First-principles data

According to r2SCAN+U, Mg$_{4}$MnO$_{5}$ (space group No. 12) has a u$_{rms}$(Mg) along a at 298 K of 0.065 Å, an rms displacement of Mg along the b axis at 298 K of 0.065 Å, a square root of the c-axis mean-square displacement (MSD) of Mg at 298 K of 0.065 Å, a u$_{rms}$(Mn) along a at 298 K of 0.065 Å, an rms displacement of Mn along the b axis at 298 K of 0.068 Å and a square root of the c-axis mean-square displacement (MSD) of Mn at 298 K of 0.065 Å.
At the r2SCAN+U level, Na3FeO3 (space group P21/c) shows a u$_{rms}$(O) along a at 298 K of 0.101 Å, an rms displacement of O along the b axis at 298 K of 0.105 Å and a square root of the c-axis mean-square displacement (MSD) of O at 298 K of 0.098 Å.
According to r2SCAN+U, layered perovskite Rb$_{2}$NiF$_{4}$ has a square root of the c-axis mean-square displacement (MSD) of Rb at 298 K of 0.111 Å, a square root of the mean-square displacement (MSD) of Rb along an axis normal to c at 298 K of 0.115 Å, a square root of the c-axis mean-square displacement (MSD) of Ni at 298 K of 0.091 Å, a square root of the mean-square displacement (MSD) of Ni along an axis normal to c at 298 K of 0.081 Å, a square root of the c-axis mean-square displacement (MSD) of F at 298 K of 0.113 Å and a square root of the mean-square displacement (MSD) of F along an axis normal to c at 298 K of 0.114 Å.
At the r2SCAN meta-GGA level, PbZr$_{3}$O$_{8}$ (space group No. 121) shows a square root of the c-axis mean-square displacement (MSD) of Pb at 298 K of 0.091 Å, a square root of the mean-square displacement (MSD) of Pb along an axis normal to c at 298 K of 0.068 Å, a square root of the c-axis mean-square displacement (MSD) of Zr at 298 K of 0.066 Å, a square root of the mean-square displacement (MSD) of Zr along an axis normal to c at 298 K of 0.070 Å, a square root of the c-axis mean-square displacement (MSD) of O at 298 K of 0.076 Å and a square root of the mean-square displacement (MSD) of O along an axis normal to c at 298 K of 0.099 Å.
At the r2SCAN+rVV10 level, Cu$_{2}$HgSnTeSe$_{3}$ (space group No. 8) shows a u$_{rms}$(Cu) along a at 298 K of 0.143 Å, an rms displacement of Cu along the b axis at 298 K of 0.143 Å, a square root of the c-axis mean-square displacement (MSD) of Cu at 298 K of 0.149 Å, a u$_{rms}$(Hg) along a at 298 K of 0.157 Å, an rms displacement of Hg along the b axis at 298 K of 0.173 Å and a square root of the c-axis mean-square displacement (MSD) of Hg at 298 K of 0.149 Å.
At the r2SCAN meta-GGA level, VSe (space group P63/mmc) shows a square root of the c-axis mean-square displacement (MSD) of V at 298 K of 0.082 Å, a square root of the mean-square displacement (MSD) of V along an axis normal to c at 298 K of 0.082 Å, a square root of the c-axis mean-square displacement (MSD) of Se at 298 K of 0.079 Å and a square root of the mean-square displacement (MSD) of Se along an axis normal to c at 298 K of 0.074 Å.
At the r2SCAN meta-GGA level, NaLi$_{2}$LaP$_{2}$ (space group No. 164) shows a square root of the c-axis mean-square displacement (MSD) of P at 298 K of 0.092 Å and a square root of the mean-square displacement (MSD) of P along an axis normal to c at 298 K of 0.083 Å.
According to r2SCAN meta-GGA, Ag$_{4}$TeO$_{5}$ (space group No. 87) has a square root of the c-axis mean-square displacement (MSD) of Ag at 298 K of 0.119 Å, a square root of the mean-square displacement (MSD) of Ag along an axis normal to c at 298 K of 0.120 Å, a square root of the c-axis mean-square displacement (MSD) of Te at 298 K of 0.059 Å, a square root of the mean-square displacement (MSD) of Te along an axis normal to c at 298 K of 0.082 Å, a square root of the c-axis mean-square displacement (MSD) of O at 298 K of 0.112 Å and a square root of the mean-square displacement (MSD) of O along an axis normal to c at 298 K of 0.132 Å.
According to r2SCAN+rVV10, CsGdMnSe$_{3}$ (space group No. 63) has a u$_{rms}$(Cs) along a at 298 K of 0.138 Å, an rms displacement of Cs along the b axis at 298 K of 0.130 Å, a square root of the c-axis mean-square displacement (MSD) of Cs at 298 K of 0.190 Å, a u$_{rms}$(Gd) along a at 298 K of 0.089 Å, an rms displacement of Gd along the b axis at 298 K of 0.128 Å and a square root of the c-axis mean-square displacement (MSD) of Gd at 298 K of 0.088 Å.
At the r2SCAN meta-GGA level, CaY$_{4}$S$_{7}$ (space group No. 8) shows a u$_{rms}$(Ca) along a at 298 K of 0.088 Å, an rms displacement of Ca along the b axis at 298 K of 0.087 Å, a square root of the c-axis mean-square displacement (MSD) of Ca at 298 K of 0.093 Å, a u$_{rms}$(Y) along a at 298 K of 0.095 Å, an rms displacement of Y along the b axis at 298 K of 0.079 Å and a square root of the c-axis mean-square displacement (MSD) of Y at 298 K of 0.105 Å.
At the r2SCAN+U level, CoTi$_{2}$O$_{2}$(PO$_{4}$)$_{2}$ (space group No. 14) shows a u$_{rms}$(P) along a at 298 K of 0.062 Å, an rms displacement of P along the b axis at 298 K of 0.062 Å, a square root of the c-axis mean-square displacement (MSD) of P at 298 K of 0.068 Å, a u$_{rms}$(O) along a at 298 K of 0.091 Å, an rms displacement of O along the b axis at 298 K of 0.085 Å and a square root of the c-axis mean-square displacement (MSD) of O at 298 K of 0.091 Å.
According to r2SCAN meta-GGA, NiSi$_{2}$P$_{3}$ (space group No. 44) has a u$_{rms}$(P) along a at 298 K of 0.077 Å, an rms displacement of P along the b axis at 298 K of 0.076 Å and a square root of the c-axis mean-square displacement (MSD) of P at 298 K of 0.078 Å.
According to r2SCAN+rVV10, Cs$_{3}$Sb$_{2}$Br$_{9}$ (space group No. 164) has a square root of the c-axis mean-square displacement (MSD) of Cs at 298 K of 0.206 Å, a square root of the mean-square displacement (MSD) of Cs along an axis normal to c at 298 K of 0.200 Å, a square root of the c-axis mean-square displacement (MSD) of Sb at 298 K of 0.127 Å, a square root of the mean-square displacement (MSD) of Sb along an axis normal to c at 298 K of 0.137 Å, a square root of the c-axis mean-square displacement (MSD) of Br at 298 K of 0.197 Å and a square root of the mean-square displacement (MSD) of Br along an axis normal to c at 298 K of 0.198 Å.
At the r2SCAN+U level, TlCrP$_{2}$O$_{7}$ (space group No. 14) shows a u$_{rms}$(Tl) along a at 298 K of 0.133 Å, an rms displacement of Tl along the b axis at 298 K of 0.139 Å, a square root of the c-axis mean-square displacement (MSD) of Tl at 298 K of 0.132 Å, a u$_{rms}$(Cr) along a at 298 K of 0.066 Å, an rms displacement of Cr along the b axis at 298 K of 0.061 Å and a square root of the c-axis mean-square displacement (MSD) of Cr at 298 K of 0.065 Å.
At the r2SCAN meta-GGA level, Cu$_{2}$SnSeS$_{2}$ (space group No. 36) shows a u$_{rms}$(Se) along a at 298 K of 0.105 Å, an rms displacement of Se along the b axis at 298 K of 0.101 Å, a square root of the c-axis mean-square displacement (MSD) of Se at 298 K of 0.099 Å, a u$_{rms}$(S) along a at 298 K of 0.102 Å, an rms displacement of S along the b axis at 298 K of 0.105 Å and a square root of the c-axis mean-square displacement (MSD) of S at 298 K of 0.104 Å.
According to r2SCAN+rVV10, GeS (space group No. 11) has an rms displacement of Ge along the b axis at 298 K of 0.100 Å, a square root of the c-axis mean-square displacement (MSD) of Ge at 298 K of 0.137 Å and an rms displacement of S along the b axis at 298 K of 0.101 Å.
At the r2SCAN meta-GGA level, Ba2Zn7F18 (space group P-1) shows a u$_{rms}$(Ba) along a at 298 K of 0.096 Å, an rms displacement of Ba along the b axis at 298 K of 0.102 Å, a square root of the c-axis mean-square displacement (MSD) of Ba at 298 K of 0.105 Å, a u$_{rms}$(Zn) along a at 298 K of 0.089 Å, an rms displacement of Zn along the b axis at 298 K of 0.090 Å and a square root of the c-axis mean-square displacement (MSD) of Zn at 298 K of 0.090 Å.
According to r2SCAN meta-GGA, witherite (BaCO3) (space group Pnma) has a u$_{rms}$(O) along a at 298 K of 0.142 Å, an rms displacement of O along the b axis at 298 K of 0.104 Å and a square root of the c-axis mean-square displacement (MSD) of O at 298 K of 0.110 Å.
At the r2SCAN meta-GGA level, Na$_{3}$GaF$_{6}$ (space group No. 14) shows a u$_{rms}$(F) along a at 298 K of 0.126 Å, an rms displacement of F along the b axis at 298 K of 0.122 Å and a square root of the c-axis mean-square displacement (MSD) of F at 298 K of 0.131 Å.
According to r2SCAN+rVV10, C$_{12}$H$_{22}$N$_{2}$O$_{2}$S$_{2}$ (space group No. 2) has a u$_{rms}$(S) along a at 298 K of 0.223 Å, an rms displacement of S along the b axis at 298 K of 0.191 Å and a square root of the c-axis mean-square displacement (MSD) of S at 298 K of 0.143 Å.
According to r2SCAN meta-GGA, hexagonal MnPtGa (space group P63/mmc) has a square root of the c-axis mean-square displacement (MSD) of Mn at 298 K of 0.076 Å, a square root of the mean-square displacement (MSD) of Mn along an axis normal to c at 298 K of 0.092 Å, a square root of the c-axis mean-square displacement (MSD) of Pt at 298 K of 0.094 Å, a square root of the mean-square displacement (MSD) of Pt along an axis normal to c at 298 K of 0.078 Å, a square root of the c-axis mean-square displacement (MSD) of Ga at 298 K of 0.119 Å and a square root of the mean-square displacement (MSD) of Ga along an axis normal to c at 298 K of 0.078 Å.
According to r2SCAN meta-GGA, anti-NiAs-type NbN has a square root of the c-axis mean-square displacement (MSD) of Nb at 298 K of 0.042 Å, a square root of the mean-square displacement (MSD) of Nb along an axis normal to c at 298 K of 0.043 Å, a square root of the c-axis mean-square displacement (MSD) of N at 298 K of 0.054 Å and a square root of the mean-square displacement (MSD) of N along an axis normal to c at 298 K of 0.058 Å.
At the r2SCAN meta-GGA level, Ba2LaRuO6 (space group No. 12) shows a u$_{rms}$(Ru) along a at 298 K of 0.061 Å, an rms displacement of Ru along the b axis at 298 K of 0.059 Å, a square root of the c-axis mean-square displacement (MSD) of Ru at 298 K of 0.058 Å, a u$_{rms}$(O) along a at 298 K of 0.114 Å, an rms displacement of O along the b axis at 298 K of 0.121 Å and a square root of the c-axis mean-square displacement (MSD) of O at 298 K of 0.112 Å.
At the r2SCAN meta-GGA level, 4H-BaRuO$_{3}$ shows a square root of the c-axis mean-square displacement (MSD) of Ba at 298 K of 0.111 Å, a square root of the mean-square displacement (MSD) of Ba along an axis normal to c at 298 K of 0.083 Å, a square root of the c-axis mean-square displacement (MSD) of Ru at 298 K of 0.059 Å, a square root of the mean-square displacement (MSD) of Ru along an axis normal to c at 298 K of 0.060 Å, a square root of the c-axis mean-square displacement (MSD) of O at 298 K of 0.085 Å and a square root of the mean-square displacement (MSD) of O along an axis normal to c at 298 K of 0.089 Å.